| compound | symmetry | theory | result |
|---|---|---|---|
| Al₁₅Mg₂Ca₂ | R3̄m | r²SCAN | modulus of rigidity (G) 29.3 GPa; Young modulus 77.0 GPa; ν 0.31; ρ_calc 2.48 g cm⁻³; incompressibility K 68.3 GPa; elastic anisotropy index Aᵁ 0.36 |
| AlZnRh₂Co₂Ti₂ | P4̄m2 | r²SCAN | modulus of rigidity (G) 80.4 GPa; Young modulus 211 GPa; ν 0.31; ρ_calc 8.06 g cm⁻³; incompressibility K 186 GPa; elastic anisotropy index Aᵁ 0.93 |
| BiScB₂O₆ | R3̄ | r²SCAN | modulus of rigidity (G) 64.0 GPa; Young modulus 168 GPa; ν 0.31; ρ_calc 5.41 g cm⁻³; incompressibility K 144 GPa; elastic anisotropy index Aᵁ 1.2 |
| beta-strontium orthosilicate | P2₁/c | r²SCAN | modulus of rigidity (G) 50 GPa; Young modulus 126 GPa |